- chalcopyrite cadmium tin phosphide: PBEsol+D3 unit cell volume (Z = 4) 390.5 Å³
- tetragonal Be2NiB2 [I4/mmm]: r2SCAN unit cell volume 77.60 Å³, number of formula units Z 2
- NaLiCo2O4 [P63/mmc]: r2SCAN+rVV10 unit cell volume (16 atoms) 136.6 Å³
- tetragonal MoIn31O32 [P4mm]: r2SCANh unit cell volume 1152 Å³, number of formula units Z 1
- tetragonal Au2PtHf [P4/mmm]: vdW-DF2 (remark: doubtful: it relaxed to a cell whose proportions differ from the given one's by over 8%) unit cell volume (4 atoms) 80.26 Å³, volume per atom 20.06 Å³
- BiCu3S3 [P212121]: optB88-vdW unit cell volume 542.1 Å³, number of atoms in the cell 28
- Ga2S2Te [I41md]: WC unit cell volume 508.6 Å³, number of atoms in the cell 20
- SrB2S4 [R-3]: PBEsol unit cell volume (hexagonal axes) 1367 Å³, number of atoms in the cell 63
- triclinic Al2Rb2As2O [P-1]: PBEsol unit cell volume 166.1 Å³, number of atoms in the cell 7
- monoclinic SiGe5Sb8 [Pm]: LDA unit cell volume 447.0 Å³, number of formula units Z 1, volume per atom 31.93 Å³
- orthorhombic Ru3NbTi4 [Pmmm]: r2SCAN unit cell volume (Z = 1) 120.4 Å³
- TiNbPt10 [C2/m]: SevenNet-l3i5 (machine-learned potential) unit cell volume (24 atoms) 377.8 Å³
- ScTaPt4Ga2 [P-6m2]: HISS unit cell volume (Z = 1) 131.6 Å³, volume per atom 16.45 Å³
- hexagonal Zr2HfB6 [P6/mmm]: optB86b-vdW unit cell volume 91.09 Å³, number of formula units Z 1
- tetragonal RuFeSc2 [P4/mmm]: HSE06 (remark: doubtful) unit cell volume (Z = 1) 68.39 Å³
- Sc8C2N3 [C2/m]: r2SCAN unit cell volume (26 atoms) 392.1 Å³, volume per atom 15.08 Å³